When a Ti atom occupying an Al lattice site (TiAl) in cubic Al₂Ca₃Si₃O₁₂ (Ia3̄d) is calculated with r²SCAN with HSE06 band edges, the unpaired electrons (charge +1) is 0.00, the unpaired electrons (charge 0) is 1 and the unpaired electrons (charge -1) is 2.
When antisite Si on the N sublattice (SiN) in orthorhombic Si₂ON₂ (Cmc2₁) is calculated with r²SCAN with HSE06 band edges (remark: further charges may be stable), the unpaired electrons (charge +3) is 0.00, the unpaired electrons (charge +1) is 0.00, the unpaired electrons (charge 0) is 1 and the unpaired electrons (charge -1) is 0.00.
We ran r²SCAN with HSE06 band edges on a Ni atom occupying a Hf lattice site (NiHf) in tetragonal HfO₂ (remark: further charges may be stable) and found that its unpaired electrons (charge +3) is 1, its unpaired electrons (charge +2) is 0.00, its unpaired electrons (charge -1) is 3, its unpaired electrons (charge -2) is 2 and its unpaired electrons (charge -3) is 1.
When an O interstitial (Oᵢ) in tetragonal Hf₃SiO₈ (I4̄2m) is calculated with r²SCAN with HSE06 band edges, the unpaired electrons (charge +2) is 0.00, the unpaired electrons (charge +1) is 1, the unpaired electrons (charge 0) is 0.00 and the unpaired electrons (charge -2) is 0.00.
When a vacancy on the N sublattice (VN) in monoclinic TaSr₂N₃ (C2/c) (crystallographic site 8f, atomic coordinates (0.17, 0.34, 0.37)) is calculated with r²SCAN with HSE06 band edges (remark: further charges may be stable), the unpaired electrons (charge +2) is 1, the unpaired electrons (charge +1) is 0.00, the unpaired electrons (charge 0) is 1 and the unpaired electrons (charge -1) is 0.00.
We ran r²SCAN with HSE06 band edges on interstitial Zn in Zn3BeSe4 (I-42m) and found that its unpaired electrons (charge +2) is 0.00, its unpaired electrons (charge +1) is 1 and its unpaired electrons (charge 0) is 0.00.
We ran r²SCAN with HSE06 band edges on a N atom occupying a S lattice site (NS) in hexagonal SnCuTb₃S₇ (P6₃) (Wyckoff site 2b, x = 1/3, y = 2/3, z = 0.81) (remark: further charges may be stable) and found that its unpaired electrons (charge 0) is 1 and its unpaired electrons (charge -1) is 0.00.
When Mg on Al's site in Zn3GaAlSe6 (R3) is calculated with r²SCAN with HSE06 band edges (remark: further charges may be stable), the unpaired electrons (charge 0) is 1 and the unpaired electrons (charge -1) is 0.00.